| compound | space group | system | method | surface ionization energy [eV] |
|---|---|---|---|---|
| ZnMoF6 | C2/m | sheet, 2 layers | HSE | 7.78 |